| Formula | Space group | System | Method | Remark | Result | experiment |
|---|---|---|---|---|---|---|
| Mn4FeSb4 | No. 194 | - | DFT-r2SCAN | - | magnetic moment 1.88 μB/atom | - |
| La2ZnAl3 | R-3m | - | r2SCAN+rVV10 | - | volume 21.7 Å³/atom | - |
| LiCaLaSe3 | No. 63 | - | r2SCAN+rVV10 | - | formation energy -2.07 eV/atom | - |
| MgZnCr2O8 | No. 12 | - | DFT-r2SCAN | - | magnetic moment 0.00 μB/atom | - |
| half-Heusler MgPtSb | - | - | DFT-PBEsol | - | bulk modulus 102 GPa | - |
| ZrSiC2 | P63mc | - | DFT-PBEsol | - | electron effective mass 0.45 m_e | - |
| CeU2O6 | No. 164 | - | r2SCAN+U | the magnetic order is undecided | largest atomic moment 1.47 μB; magnetisation 0.38 T; size of the spin polarisation at Fermi level 100 %; lead of parallel spins over the best other order 1 meV per magnetic atom | - |
| LiAuI2 | C2/c | - | DFT-HSE06 | - | calculated band gap 3.72 eV | - |
| NaLaO2 | No. 166 | - | PET-OMAD-S (machine-learned potential) | without LO-TO splitting | highest zone-center phonon 492 cm-1 | - |
| Cs2Si2S5 | No. 11 | - | HSEsol | - | volume 33.5 Å³/atom | - |
| rock-salt BaS | No. 225 | (110)-oriented surface, t_film = 6.7 Å | DFT-HSE06 | - | surface electron affinity 1.98 eV | BaS (cubic, Fm-3m): surface electron affinity = 0.84 eV (800 K) |
| V3Re2Ru2Al | R-3m | - | DFT-r2SCAN | - | density 11.55 g/cm³; energy above competing phases 54 meV/atom; cohesive energy 6.19 eV/atom; states at Fermi level 0.29 per eV per atom | - |